We ran r²SCAN on TlLaMo2O8 in P4/nnc and found that its net magnetic moment is 0.00 μB per formula unit.